* ScHfFe2 in P4/mmm: r2SCAN meta-GGA mean Bader charge (Sc) 1.40 e, mean Bader charge (Hf) 1.13 e, mean Bader charge (Fe) -1.27 e
* KBaCoH6 in F-43m: r2SCAN meta-GGA energy above hull 0.0 meV/atom, cohesive energy 2.88 eV/atom, density 3.36 g/cm³